tetragonal Fe2As (P4/nmm) | DFT (PBE) | unit cell volume (6 atoms): 78.71 Å³
Hg3Tl2Se4 (Pnna, no. 52) | r²SCAN+rVV10 | unit cell volume (Z = 4): 1028 Å³
SnCr4Nb4 (Imm2, no. 44) | r2SCAN meta-GGA | unit cell volume: 277.5 Å³ | number of atoms in the cell: 18
Te7S2 (P-3m1, no. 164) | r²SCAN+rVV10 | unit cell volume (9 atoms): 271.7 Å³